{"formula": "ZnHfN2", "sg": "P3m1", "xc": "derived from r2SCAN and from the RPA on formation and cohesion (on r2SCAN's orbitals)", "absolute difference between the RPA and DFT formation energies [eV per atom]": 0.074}